Computed values

DFT-r2SCAN gives Sr3LaAg4 (P4/mmm) a La 5d PDOS per atom integrated over occupied states of 2.5, a barycentre of the filled part of the La 5d band referenced to the Fermi energy of -1.75 eV, a La 4f PDOS per atom integrated over occupied states of 0.1, a barycentre of the filled part of the La 4f band referenced to the Fermi energy of -1.73 eV, an Ag 4d PDOS per atom integrated over occupied states of 9.9 and a barycentre of the filled part of the Ag 4d band referenced to the Fermi energy of -4.98 eV.

DFT-r2SCAN gives Ba8IrPt2Ag (P2/m, no. 10) an Ag 4d PDOS per atom integrated over occupied states of 9.9 and a barycentre of the filled part of the Ag 4d band referenced to the Fermi energy of -5.14 eV.

DFT-r2SCAN gives SrLa3O4Se3 (Amm2, no. 38) a La 5d PDOS per atom integrated over occupied states of 1.3, a barycentre of the filled part of the La 5d band referenced to the Fermi energy of -2.57 eV, a La 4f PDOS per atom integrated over occupied states of 0.2, a barycentre of the filled part of the La 4f band referenced to the Fermi energy of -1.80 eV, an O 2p PDOS per atom integrated over occupied states of 4.8 and a barycentre of the filled part of the O 2p band referenced to the Fermi energy of -2.15 eV.

DFT-r2SCAN predicts that CaZrO3 (Pnma, no. 62) has a Zr 4d PDOS per atom integrated over occupied states of 1.8, a centroid of the occupied Zr 4d PDOS (E_VBM = 0) of -3.00 eV, an O 2p PDOS per atom integrated over occupied states of 5.1 and a centroid of the occupied O 2p PDOS (E_VBM = 0) of -1.91 eV.